Simulation summary

cubic ZrRhPdGa in F4̄3m / r²SCAN / density of electronic states at εF 0.66 per eV per atom
orthorhombic CuScHfS₄ in Imma, copper-site vacancy / DD-RSH-CAM / charge-state transition level (0/−) referenced to the VBM 0.01 eV / charge-state transition level (0/−) under the CBM 1.18 eV
monoclinic WMo₂S₂Se₄ in Cm / r2SCAN+D3(BJ) / lowest zone-center optical phonon frequency (negative if imaginary) 96.23 1/cm
Y2Pt3PdGa2 in P3m1 / PBEsol / lowest zone-center optical phonon frequency (negative if imaginary) 63.33 1/cm / basal-plane ρe-ph at room temperature 17.65 μΩ·cm / phonon-limited resistivity along the c axis at room temperature 32.78 μΩ·cm / electron-phonon interaction constant lambda 0.379 / electron mean free path λ (300 K) 7.239 nm
orthorhombic CaAg₃Ga₂ in Cmmm / PBEsol / bulk modulus 80 GPa
trigonal CoNi₄Cu₃ in P3m1, with the lattice vectors of CoAg₄Cu₃ / PBEsol / magnetic moment 0.47 μB per atom
cubic indium antimonide (110)/monoclinic SrGa₄O₇ (001) interface / r2SCAN+rVV10 / shortest interfacial contact distance 2.15 angstrom
hexagonal V₄ZnC₂P in P6̄m2, with the lattice vectors of V₄AlC₂P / PBEsol / intrinsic resistivity at 300 K 31.4 μΩ·cm